When rhombohedral Zn₉Mg₂Ca in R3̄m, no. 166 is calculated with r²SCAN, the energy above the convex hull is 0.0 meV/atom, the energy of cohesion is 1.78 eV/atom, the DOS(E_F) is 0.27 per eV per atom, the band value of the electronic specific heat coefficient is 7.7 mJ/(mol K²) and the density is 5.69 g/cm3.
When cubic InFe₇N₂ in Fm3̄m, no. 225 is calculated with r²SCAN, the energy above the convex hull is 80 meV/atom, the energy of cohesion is 4.46 eV/atom, the DOS(E_F) is 0.68 per eV per atom, the band value of the electronic specific heat coefficient is 16.1 mJ/(mol K²) and the density is 7.78 g/cm3.